At the DFT (PBEsol) level, CdZnGeO4 [Imma] shows a softest optical mode frequency at q = 0 (negative if unstable) of 59.48 cm^-1.

According to r²SCAN+U, VGaF6 [R-3] has a bulk elastic modulus of 37 GPa.

At the r²SCAN+rVV10 level, In2BaAs2 [P2/m] shows a hole mass 15° off the a-axis of 0.16 m_0, an effective hole mass parallel to b of 0.63 m_0 and a m_h* (15° from c*) of 1.6 m_0.

According to DFT-LDA, ordered Mg0.25Cd0.75Te [P-4m2] has a direction-averaged hole mass m_h (harmonic mean) of 0.203 m_0.

According to r²SCAN+rVV10, amorphous strontium aluminum silicon oxide (Sr0.37Al0.33Si0.3O1.465) (remark: a learned potential made the glass) has a density d of 3.38 g cm⁻³.

At the r²SCAN+rVV10 level, amorphous tantalum barium oxide (Ta0.67Ba0.33O2.005) (remark: a learned potential made the glass) shows an electronic dielectric constant of 3.71 and a static dielectric constant (electronic + ionic) of 15.4.

At the r2SCAN meta-GGA level, the neutral nitrogen vacancy (site 8 of 8) in Ga2Sc5YN8 [Cm] (48-atom host supercell) shows an average displacement of first-nearest-neighbor atoms away from the defect site of 0.097 angstrom and a max. displacement of host atoms of 0.114 angstrom.

According to r²SCAN+rVV10, the (100) Li2SiO3 surface [Cmc2_1] has a surface formation energy of 0.81 J m⁻².

According to r2SCAN meta-GGA, AlPt5Y [P4/mmm] has a bare plasma frequency ω_pl of 4.70 eV, an rms Fermi velocity ⟨v_F²⟩^(1/2) of 5.12 ×10⁵ m/s, an electrical resistivity times electron MFP of 13.1 ×10⁻¹⁶ Ω m², a lowest Drude plasma frequency of 3.72 eV, a largest principal value of ω_p of 5.13 eV and a ρλ product along the best axis of 12.0 ×10⁻¹⁶ Ω m².

According to r²SCAN shifted to the HSE06 gap, Ru3Ba4PoO12 [C2/m] has a principal index of refraction at λ = 589 nm with vibration direction 54° from c of 2.19, a RI at 589 nm (along b) of 2.17 and a refractive index at 589 nm in a direction 36° from the a axis of 2.35.

According to r²SCAN+rVV10, InAg3Ba3Te6 [Cmc2_1] has a Pugh's ratio B/G of 2.03, a longitudinal acoustic velocity of 3.03 km s⁻¹, a shear-wave speed c_s of 1.65 km s⁻¹, a v_m of 1.84 km s⁻¹, a Debye temperature of 171 K and a minimal lattice thermal conductivity (k_min) of 0.34 W/m·K.

At the r²SCAN+U level, WRb2Cl2F4 [C2/m] shows a magnitude of m_s(W) with SOC of 0.88 μ_B.

At the r²SCAN+rVV10 level, Fm-3m NiSi2(111) on I-42d MgSiAs2(110) shows a smallest cross-interface atomic separation of 2.33 angstrom and an interface dipole barrier of 0.413 eV.

According to HSEsol, delafossite CuLaO2 [R-3m] has a magnetization M of 0.00 μB/atom.

According to r2SCAN meta-GGA, W5Nb3 [Im-3m] has a color coordinate L* of 79, a CIE a* of 2, a CIELAB b* of 2 and a CIELAB chroma of 3.

At the r²SCAN+U level, K3PuB2O6 [C2/m] shows a spontaneous magnetization of 0.32 T.

At the r2SCAN meta-GGA level, SnNbP2O8 [C2/m] shows a Sn 5s orbital occupancy per atom of 1.9, an occupied Sn 5s band center relative to the valence band maximum of -5.42 eV, a Sn 5p orbital occupancy per atom of 0.8, an occupied Sn 5p band center relative to the valence band maximum of -6.20 eV, a Nb 4d orbital occupancy per atom of 2.8 and an occupied Nb 4d band center relative to the valence band maximum of -5.14 eV.

According to HSE06 hybrid DFT, a substitutional phosphorus impurity at the nitrogen site in Y2C3N6 [C2/m] (4i site at (0.01, 0, 0.24)) (remark: further charges may be stable) has an E(4+/2+) - E_VBM of 0.38 eV, an E_CBM - E(4+/2+) of 3.19 eV, an E(2+/0) - E_VBM of 1.25 eV and an E_CBM - E(2+/0) of 2.32 eV.

According to the study of doping limits (r²SCAN+rVV10, against HSE06's band edges), Hg2MgTe3 [P3m1] has a p-type doping limit above the VBM of -0.10 eV and an n-type Fermi-level limit below E_C of -0.41 eV.

According to r2SCAN meta-GGA, In2Ag3Ca [C2/m] has a mean atomic volume of 22.0 Å³/atom.

According to r²SCAN+U, CrSn(SO4)2 [C2/m] has a magnetization M of 0.00 μB/atom.

At the r2SCAN meta-GGA level, AgPt2W [P4/mmm] shows an imaginary part of the interband dielectric function at 3 eV of 20 and an imaginary part of the interband dielectric function at 5 eV of 10.

At the r2SCAN meta-GGA level, Zn3Cu [Cmcm] shows a bare conduction-electron plasma energy E_p of 9.01 eV, a minimum unscreened plasma energy over polarizations of 8.96 eV, a position of the lowest plasmon resonance of 12.30 eV, a solar absorptivity of the opaque material of 25 %, a VLT (10 nm film) of 16 % and a width of the hyperbolic region of 0.00 eV.

At the r²SCAN+rVV10 and r²SCAN level, ZrOF2 [Pca2_1] shows a conduction-band Fröhlich electron–phonon coupling constant of 6.96, a hole Fröhlich coupling constant of 6.57 and a mean energy of the longitudinal polar phonons of 66 meV.

At the r2SCAN meta-GGA level, Al4La [I4/mmm] shows a bulk elastic modulus of 73 GPa.

According to r²SCAN+rVV10, Bi3PbMg5Li3 [R3m] has a Pb 6s orbital occupancy per atom of 1.7, an occupied Pb 6s band center relative to the valence band maximum of -9.07 eV, a Pb 6p orbital occupancy per atom of 4.6, an occupied Pb 6p band center relative to the valence band maximum of -2.09 eV, a Bi 6s orbital occupancy per atom of 1.8 and an occupied Bi 6s band center relative to the valence band maximum of -11.07 eV.

At the r²SCAN+rVV10 shifted to the HSE06 gap level, Fr4CmO4 [C2/m] shows a theoretical absorption onset energy minus bandgap of 0.11 eV, a direct optical absorption onset E_onset at 10 μm⁻¹ of 2.90 eV, a coefficient of direct absorption for 589 nm light of 0.27 per μm and an ideal solar cell efficiency for a 0.5 μm thick absorber with direct absorption only of 14.5 %.

At the r²SCAN+rVV10 level, Fr2OHBr [P2_1/m] shows an average Fr Bader charge of 0.84 e, an average O Bader charge of -1.34 e, an average H Bader charge of 0.49 e and an average Br Bader charge of -0.84 e.

At the r2SCAN meta-GGA level, NbTiRaNaO6 [F-43m] shows a Ti 3d orbital occupancy per atom of 2.0, an occupied Ti 3d band center relative to the valence band maximum of -3.08 eV, a Nb 4d orbital occupancy per atom of 2.6, an occupied Nb 4d band center relative to the valence band maximum of -3.57 eV, an O 2p orbital occupancy per atom of 5.0 and an occupied O 2p band center relative to the valence band maximum of -2.13 eV.

At the r2SCAN meta-GGA level, AlYbO3 perovskite (temp. 600 K) shows an intragrain lattice thermal conductivity along a for a grain size of 100 nm of 3.5 W/m·K, a phonon thermal conductivity in the b direction inside one 100 nm grain of 4.1 W/m·K and a κ_L along c in a single 100 nm grain of 3.8 W/m·K.

According to r²SCAN+SOC, electron transport in Al3CuAs2Se2 [P-4m2] has a peak τ-scaled power factor σS²/τ at 300 K of 9.8 ×10¹⁰ W/(m K² s), a peak τ-scaled power factor σS²/τ at 600 K of 27 ×10¹⁰ W/(m K² s) and a peak τ-scaled power factor σS²/τ at 900 K of 53 ×10¹⁰ W/(m K² s).

At the r2SCAN meta-GGA level, CuCo8Zr3 [R3m] shows an elastic shear modulus of 38.2 GPa, a tensile modulus of 106 GPa, a Poisson's ratio of 0.39, a ρ_calc of 8.37 g cm⁻³, a B of 163 GPa and a universal anisotropic index of 0.49.